DFT results

Within r2SCAN meta-GGA, Gd2Tl (P63/mmc) is found to have a ρ × λ (worst axis) of 34.9 ×10⁻¹⁶ Ω m².

Within r2SCAN+rVV10, TaOBr2Cl (C2/m, #12) (for T = 600 K) is found to have a lattice contribution to the b-axis thermal conductivity of 3.7 W/(m K).

CsH3Cd2S2O10 (C2/m) was studied in SevenNet-0 (machine-learned potential) (remark: doubtful: it relaxed to a cell whose proportions differ from the given one's by over 8%), where its heat of formation equals -1.42 eV/atom.

Within r2SCAN meta-GGA, Cu2CoSe4 (C2/m) is found to have an ε2^inter(0.5 eV) of 48, an ε2^inter(0.75 eV) of 61, an ε2^inter(1 eV) of 50, an ε2^inter(1.25 eV) of 39, an ε2^inter(1.5 eV) of 29 and an ε2^inter(2 eV) of 19.

BaSrNI (P-3m1, #164) was studied in r2SCAN meta-GGA, where its calculated band gap Eg equals 1.36 eV.

Within r2SCAN+rVV10 shifted to the HSE06 gap, Sn2Zn2Sb3P (C2, #5) is found to have a calculated absorption onset energy minus bandgap of 0.13 eV, an optical absorption edge at 10 μm⁻¹ (direct transitions only) of 1.69 eV, an optical absorption coefficient for vertical transitions at a wavelength of 589 nm of 40 per μm and a theoretical maximum power conversion efficiency of a 0.5 μm thick solar cell from direct absorption of 18.9 %.

AlTlAgCuS4 (I-4, #82) was studied in DFT (PBEsol), where its heat of formation equals -0.49 eV/atom.

Within r2SCAN meta-GGA, SrSc4O6 (Cmcm) is found to have a bulk modulus B of 159 GPa.